Within r2SCAN, CoCrVO7 (P1) is found to have a total magnetic moment per formula unit of 0.00 μB.
KZnCrO4F (C2/c) was studied in r2SCAN, where its total spin moment equals 0.00 μB per formula unit.
Tl2PbBiIn3S8 (C2/m) was studied in r2SCAN, where its total spin moment equals 0.00 μB per formula unit.
MnNiZn2 (P4/mmm) was studied in PBE (remark: another spin order may be lower), where its magnetic moment equals 2.71 μB/formula unit.
Within r2SCANh, strontium zinc oxide (Pnma) is found to have a total magnetic moment per formula unit of 0.00 μB.
yttrium orthoaluminate (Pnma) was studied in PBEsol, where its total spin moment per formula unit equals 0.00 μB.
magnesium ferrite (I4_1/amd) was studied in LDA+U, where its magnetic moment equals 0.00 μB per formula unit.
Within r2SCAN, Na6Nb8O15(PO4)5 (R32) is found to have a total magnetic moment per formula unit of 1.00 μB.
Within r2SCAN, Mn2Pd2ZnGa (P4/mmm) is found to have a magnetic moment of 0.00 μB per formula unit.
Within HSE06, magnesium chromite (I4_1/amd) is found to have a magnetic moment of 0.00 μB per formula unit.
Within PBEsol, Ca4MgCo (F-43m) is found to have a total spin moment per formula unit of 0.00 μB.
Within r2SCANh, FeSi-type ruthenium monosilicide is found to have a total spin moment per formula unit of 0.00 μB.
Co2Ni3Cu3 (P4mm) was studied in PBEsol (remark: doubtful; another spin order may be lower), where its total magnetic moment equals 4.62 μB/formula unit.
LuGaO3 (P6_3/mmc) was studied in HSE06, where its magnetic moment equals 0.00 μB/formula unit.
Within HSE06, Ba2ErPO6 (Fm-3m) (remark: another spin order may be lower) is found to have a net magnetic moment of 3.0 μB per formula unit.
Sc4SiTe3 (P2/c) was studied in r2SCAN, where its magnetic moment equals 0.00 μB/formula unit.
Sr2RhTaO6 (I4/m) was studied in r2SCAN+rVV10, where its magnetic moment equals 0.00 μB/formula unit.
VSnS4 (C2/m) was studied in HISS (remark: another spin order may be lower), where its total magnetic moment equals 1.00 μB/formula unit.
CaMnSnO4 (Imma) was studied in LDA (remark: other calculations of this phase find no net moment), where its total spin moment equals 4.83 μB per formula unit.
PtGaSe (Pmn2_1) was studied in r2SCAN, where its total spin moment equals 0.00 μB per formula unit.
MnWP2 (P6_3/mmc) was studied in PBEsol (remark: other calculations of this phase find no net moment), where its total magnetic moment equals 1.52 μB per formula unit.
EuGe15SiTe31 (P1) was studied in r2SCAN+rVV10 (remark: the magnetic order is undecided), where its magnetic moment equals 6.99 μB per formula unit.
PrNi2As2 (P4/nmm) was studied in r2SCAN (remark: 4f moments left out), where its total magnetic moment equals 0.00 μB/formula unit.
Within r2SCAN, Sr2Zn3Si (Fmmm) is found to have a magnetic moment of 0.00 μB per formula unit.